| Compound | Space group | Method | Remark | ΔE_mix vs. Immm MgCd2SSe2 and Immm MgCd2TeSe2 [meV/atom] |
|---|---|---|---|---|
| Mg2Cd4TeSSe4 | C2/m | PBEsol | doubtful: the cell and its end members may not have kept one structure | 2.712 |